Simulation summary

formula & space group & case & method & refractive index at 589 nm, if that lies below the direct gap, on HSE06's bands & birefringence at 589 nm, if that lies below the direct gap, on HSE06's bands \\
\hline
Cu1 Li1 O2 & C2/m & wavelength: 589 & HSE06 with independent particles, at 589 nm & 2.55 & 1.296 \\